Within r2SCAN+rVV10, SrMgSb2 (P4/nmm) is found to have a states at the Fermi level per eV per atom of its element (Sr 4d) of 0.25, a states at the Fermi level per eV per atom of its element (Sb 5s) of 0.014 and a states at the Fermi level per eV per atom of its element (Sb 5p) of 0.21.